* Al₄V₂O₁₁ (P321, no. 150): r²SCAN+rVV10 unit-cell volume (Z = 1) 183.9 Å³
* SnSiC₂ (P6̄m2, no. 187): rev-vdW-DF2 cell volume 68.17 Å³, number of formula units Z 1